Computed values

We ran r²SCAN on Zn3Pd12Mn in No. 123 and found that its nearest neighbours (Pd–Zn) is 2.73 Å, its nearest neighbours (Mn–Pd) is 2.74 Å and its nearest neighbours (Pd–Pd) is 2.74 Å.
We ran r²SCAN on Sc5Ru4Cu in P4/mmm and found that its nearest neighbours (Sc–Ru) is 2.69 Å and its nearest neighbours (Sc–Cu) is 2.83 Å.
We ran r²SCAN on AgEuFr2F6 in No. 225 and found that its nearest neighbours (Eu–F) is 2.24 Å, its nearest neighbours (Ag–F) is 2.44 Å and its nearest neighbours (Fr–F) is 3.31 Å.
When CoCrNb in No. 74 is calculated with r²SCAN, the nearest neighbours (Cr–Cr) is 2.34 Å, the nearest neighbours (Cr–Co) is 2.43 Å and the nearest neighbours (Nb–Co) is 2.78 Å.
We ran r²SCAN on CoZr3S6 in R-3 and found that its nearest neighbours (Co–S) is 2.47 Å and its nearest neighbours (Zr–S) is 2.57 Å.
We ran r²SCAN on Ho2CuS2O14Te2 in No. 2 and found that its nearest neighbours (S–O) is 1.46 Å, its nearest neighbours (Te–O) is 1.88 Å, its nearest neighbours (Cu–O) is 1.94 Å and its nearest neighbours (Ho–O) is 2.25 Å.
We ran r²SCAN on In2Mg6Sr in No. 123 and found that its nearest neighbours (In–In) is 2.84 Å, its nearest neighbours (Mg–In) is 2.90 Å, its nearest neighbours (Mg–Mg) is 3.16 Å and its nearest neighbours (Sr–In) is 3.63 Å.
When PuTh2S3 in No. 12 is calculated with r²SCAN, the nearest neighbours (Pu–S) is 2.81 Å and the nearest neighbours (Th–S) is 2.84 Å.
We ran r²SCAN on Pd4LiP2 in No. 65 and found that its nearest neighbours (P–P) is 2.16 Å, its nearest neighbours (Pd–P) is 2.30 Å and its nearest neighbours (Li–Pd) is 2.95 Å.
We ran r2SCAN+rVV10 on BiAuCa in No. 216 and found that its nearest neighbours (Au–Bi) is 2.97 Å and its nearest neighbours (Ca–Au) is 2.97 Å.
We ran r2SCAN+rVV10 on YBr4 in C2/m and found that its nearest neighbours (Br–Br) is 2.30 Å and its nearest neighbours (Y–Br) is 2.78 Å.
We ran r²SCAN on ReCdO4Cl in No. 12 and found that its nearest neighbours (Re–O) is 1.72 Å, its nearest neighbours (Cd–O) is 2.31 Å and its nearest neighbours (Cd–Cl) is 2.52 Å.
We ran r2SCAN+U on Np6KO18 in No. 1 and found that its nearest neighbours (Np–O) is 1.86 Å and its nearest neighbours (K–O) is 2.80 Å.
We ran r2SCAN+rVV10 on AlGd2SiI2 in No. 156 and found that its nearest neighbours (Al–Si) is 2.42 Å, its nearest neighbours (Gd–Si) is 3.02 Å, its nearest neighbours (Gd–Al) is 3.04 Å and its nearest neighbours (Gd–I) is 3.14 Å.
When Zr2CN in No. 123 is calculated with r²SCAN, the nearest neighbours (Zr–C) is 2.32 Å and the nearest neighbours (Zr–N) is 2.32 Å.
We ran r2SCAN+U+rVV10 on VSn2KF8 in No. 2 and found that its nearest neighbours (V–F) is 1.89 Å, its nearest neighbours (Sn–F) is 2.11 Å and its nearest neighbours (K–F) is 2.58 Å.
When Ga2AgSr in No. 63 is calculated with r²SCAN, the nearest neighbours (Ga–Ga) is 2.57 Å, the nearest neighbours (Ag–Ga) is 2.83 Å and the nearest neighbours (Sr–Ag) is 3.19 Å.
When ZrRa2Se4 in No. 139 is calculated with r2SCAN+rVV10, the nearest neighbours (Zr–Se) is 2.60 Å and the nearest neighbours (Ra–Se) is 3.29 Å.
We ran r²SCAN on ZnMg3O4 in No. 166 and found that its nearest neighbours (Mg–O) is 2.09 Å and its nearest neighbours (Zn–O) is 2.13 Å.
We ran r²SCAN on InMg3Sc4 in No. 166 and found that its nearest neighbours (Sc–Mg) is 3.05 Å and its nearest neighbours (Sc–In) is 3.09 Å.
We ran r²SCAN on La2Nd2O4Se3 in Amm2 and found that its nearest neighbours (La–O) is 2.33 Å, its nearest neighbours (Nd–O) is 2.37 Å and its nearest neighbours (Se–Se) is 2.49 Å.
We ran r²SCAN on La2RhIr3As4 in P-4m2 and found that its nearest neighbours (Ir–As) is 2.46 Å, its nearest neighbours (Rh–As) is 2.55 Å and its nearest neighbours (La–As) is 3.25 Å.
When Al2ZnPd5 in No. 139 is calculated with r²SCAN, the nearest neighbours (Pd–Al) is 2.56 Å, the nearest neighbours (Pd–Pd) is 2.77 Å and the nearest neighbours (Pd–Zn) is 2.77 Å.
We ran r²SCAN on CuGd2RbS4 in No. 63 and found that its nearest neighbours (Cu–S) is 2.33 Å, its nearest neighbours (Gd–S) is 2.73 Å and its nearest neighbours (Rb–S) is 3.23 Å.
When In3Y12La in No. 123 is calculated with r²SCAN, the nearest neighbours (Y–Y) is 3.44 Å, the nearest neighbours (Y–In) is 3.45 Å and the nearest neighbours (La–Y) is 3.51 Å.
We ran r2SCAN+rVV10 on Tl4RhSbCl12 in P4/mmm and found that its nearest neighbours (Rh–Cl) is 2.34 Å, its nearest neighbours (Sb–Cl) is 2.38 Å and its nearest neighbours (Tl–Cl) is 3.25 Å.
When Sc3Al in P63/mmc is calculated with r²SCAN, the nearest neighbours (Sc–Sc) is 3.06 Å and the nearest neighbours (Sc–Al) is 3.10 Å.
When Ru3TaGe2 in No. 123 is calculated with r²SCAN, the nearest neighbours (Ru–Ge) is 2.59 Å and the nearest neighbours (Ta–Ru) is 2.75 Å.
When IrCeH6 in No. 166 is calculated with r²SCAN, the nearest neighbours (Ir–H) is 1.65 Å and the nearest neighbours (Ce–H) is 2.55 Å.
We ran r²SCAN on Al7Au2Sc3 in No. 166 and found that its nearest neighbours (Al–Al) is 2.62 Å, its nearest neighbours (Au–Al) is 2.64 Å, its nearest neighbours (Sc–Al) is 3.08 Å and its nearest neighbours (Sc–Au) is 3.10 Å.
When AgTe2Cl in No. 14 is calculated with r2SCAN+rVV10, the nearest neighbours (Ag–Cl) is 2.58 Å and the nearest neighbours (Te–Te) is 2.76 Å.
We ran r²SCAN on ScAlWO6 in P-31c and found that its nearest neighbours (Al–O) is 1.90 Å, its nearest neighbours (W–O) is 1.92 Å and its nearest neighbours (Sc–O) is 2.14 Å.